Formula  Symmetry  Theory  Result
double perovskite Ba2ZnMoO6  -  r2SCAN + SOC  SOC-induced valence-band spin splitting 0.00 meV; valence-band linear Rashba/Dresselhaus spin-splitting coefficient 0.00 eV Å; conduction-electron spin splitting 0.00 meV; spin-splitting coefficient α for conduction electrons 0.00 eV Å
Rb3LaBr6  P21/c  r2SCAN + SOC  SOC-induced valence-band spin splitting 0.00 meV; valence-band linear Rashba/Dresselhaus spin-splitting coefficient 0.00 eV Å; conduction-electron spin splitting 0.00 meV; spin-splitting coefficient α for conduction electrons 0.00 eV Å
Rb3InI4  Cmmm  r2SCAN + SOC  SOC-induced valence-band spin splitting 0.00 meV; valence-band linear Rashba/Dresselhaus spin-splitting coefficient 0.00 eV Å; conduction-electron spin splitting 0.00 meV; spin-splitting coefficient α for conduction electrons 0.00 eV Å
C10H15N3OS  P-1  r2SCAN + SOC  SOC-induced valence-band spin splitting 0.00 meV; valence-band linear Rashba/Dresselhaus spin-splitting coefficient 0.00 eV Å; conduction-electron spin splitting 0.00 meV; spin-splitting coefficient α for conduction electrons 0.00 eV Å
Rb2HgI2F2  I4/mmm  r2SCAN + SOC  SOC-induced valence-band spin splitting 0.00 meV; valence-band linear Rashba/Dresselhaus spin-splitting coefficient 0.00 eV Å; conduction-electron spin splitting 0.00 meV; spin-splitting coefficient α for conduction electrons 0.00 eV Å
Rb2Tl3InCl6  C2/m  r2SCAN + SOC  SOC-induced valence-band spin splitting 0.00 meV; valence-band linear Rashba/Dresselhaus spin-splitting coefficient 0.00 eV Å; conduction-electron spin splitting 0.00 meV; spin-splitting coefficient α for conduction electrons 0.00 eV Å
tetragonal CsPb2Cl5  I4/mcm  r2SCAN + SOC  SOC-induced valence-band spin splitting 0.00 meV; valence-band linear Rashba/Dresselhaus spin-splitting coefficient 0.00 eV Å; conduction-electron spin splitting 0.00 meV; spin-splitting coefficient α for conduction electrons 0.00 eV Å
SbICl4  P1  r2SCAN + SOC  SOC-induced valence-band spin splitting 67 meV; conduction-electron spin splitting 95 meV; spin-splitting coefficient α for conduction electrons 1.8 eV Å